{"formula": "La2Ni4Sb3As", "sg": "P-4m2", "xc": "DFT-r2SCAN", "field gradient Vzz (La) [×10²¹ V/m²]": 0.74, "field gradient's asymmetry (La)": 0.71, "quadrupole coupling size (La) [MHz]": 3.69, "highest NQR line (La) [MHz]": 0.748, "field gradient Vzz (As) [×10²¹ V/m²]": -11.7, "field gradient's asymmetry (As)": 0.00}
{"formula": "Cs₂Zn(N₃)₄", "sg": "Pca2₁", "xc": "DFT-r2SCAN", "field gradient Vzz (Zn) [×10²¹ V/m²]": -4.21, "field gradient's asymmetry (Zn)": 0.93, "quadrupole coupling size (Zn) [MHz]": 12.4, "highest NQR line (Zn) [MHz]": 3.32}